First-principles data

[HSE06] hexagonal Ca3Sn (P63/m), (0001) surface plane, 11.0 Å thick film: DOS within ~0.2 eV of EF = 0.611 states/eV per atom
[r²SCAN+SOC] tetragonal LaLiIn5 (P4/mmm): heat of formation = -0.4 eV per atom